Simulation summary

With r²SCAN+U, we obtain for triclinic MnCrWO<sub>6</sub> [P-1, no. 2] a net magnetic moment μ of 0.0 μ_B/atom. With r²SCAN+rVV10, we obtain for monoclinic Rb<sub>2</sub>(O<sub>2</sub>)Br [C2/m, no. 12] a net magnetic moment μ of 0.0 μ_B/atom.